Calculations on tetragonal ordered W₀.₅Mo₀.₅Pt₂ in #123 with r2SCAN yield an energy above hull of 44 meV/atom, a cohesive energy of 6.38 eV/atom, a states at Fermi level of 0.63 per eV per atom, an unenhanced Sommerfeld coefficient of 4.44 mJ/(mol K²), a density of 19.21 g/cm³ and a formation energy with spin-orbit coupling of -0.305 eV/atom.